{"compound": "Cu₂S", "space_group": "#96", "system": "temperature: 300", "method": "Boltzmann equation in PET-MAD, on a structure that the potential relaxed and DFT didn't", "mean relative phonon linewidth at 300 K (BTE, machine-learning potential) [%]": 6.34}